Computed values

Formula, Symmetry, Case, Theory, Remark, Result
Y₂Au₄Al₃, Cmce, -, r2SCAN, -, reflectance (450 nm) 49 %; reflectance (550 nm) 60 %; reflectance (633 nm) 66 %; reflectance (650 nm) 66 %
Na2TlIrCl8, P2/m, -, HSE06, -, computed least direct gap 1.86 eV; computed band gap with spin-orbit coupling 1.74 eV; computed least direct gap with spin-orbit coupling 1.80 eV
C5H10N2Te2, C2/c, -, PET-OMat-S+D3(BJ) (machine-learned potential), -, volume 10.5 Å³ per atom
Na₂GeTeO₆, P3̄1c, evaluated at temperature T = 600 K, r2SCAN, -, lattice thermal conductivity 3.9 W/(m K); isotopically pure lattice thermal conductivity 3.9 W/(m K); lattice thermal conductivity in 100 nm grains 3.2 W/(m K); lattice thermal diffusivity 1.2 mm²/s; isochoric heat capacity 3.18 MJ/(m³ K); heat capacity weighted anharmonic linewidth percent of frequency 3.2
LuIrF₆, R3̄, -, PBEsol, without LO-TO splitting, highest zone-center phonon 640 cm⁻¹
SrMg₂V₂O₈, I4₁cd, -, r2SCAN, -, computed band gap 3.99 eV
Ba2Y2Mn4O11, Cmmm, -, r2SCAN+U, -, distance to the next valence band of its spin 0.00 eV
CoPt4, -, "(10-11) film, about 7 Å thick ({733} on the underlying cubic axes), with Ni for the outermost Pt", PBEsol, -, work function 5.31 eV
monoclinic Cu₂GeS₃, -, -, r2SCAN+SOC, "The undoped crystal's own electrons and holes change the coefficient by 10 μV/K or more up to 10¹⁹ per cm³ at 600 K and up to 10¹⁹ at 900 K, and the second set's often at heavier doping and lower temperature too. Those values, of which some even have their sign reversed, hang on the gap, and on giving electrons and holes the same relaxation time. r2SCAN usually makes a gap too narrow. HSE06 gives these bands a gap of 1.20 eV", "undoped Seebeck coefficient (third, 300 K) -632 μV/K; undoped Seebeck coefficient (third, 600 K) -261 μV/K; undoped Seebeck coefficient (third, 900 K) -140 μV/K"
Ni₃Be₂Si₄, Imm2, -, r2SCAN with the coupling to phonons, -, Sommerfeld coefficient γ in r2SCAN 11.74 mJ/(mol K²)
Cs₂GaH₃P₄O₁₄, P2₁/c, -, r2SCAN shifted to the HSE06 gap, -, refractive index at long wavelengths 1.56; electronic permittivity 2.43; refractive index at 589 nm 1.57; birefringence at long wavelengths 0.020; birefringence at 589 nm 0.020; Abbe number 81
Ru₃Sb, P6₃/mmc, -, r2SCAN+D3(BJ)+SOC, -, computed band gap 0.00 eV
WOTe₇Cl₅, Pcca, -, HSE06, -, computed band gap 1.39 eV
La₈CoNi₂, C2/m, -, r2SCAN, -, resistivity times mean free path along worst axis 41.4 ×10⁻¹⁶ Ω m²; spin polarisation of current 5 %
KAgCr₂O₇, Pnma, -, r2SCAN+SOC, -, r2SCAN gap with the coupling 1.56 eV
Y₂MoO₆ (010) [C2/c]/GdNbO₄ (010) [C2/c] junction, -, -, r2SCAN+rVV10, -, work of separation 2.17 J/m²; shortest distance across 2.31 Å; interface dipole -0.05 eV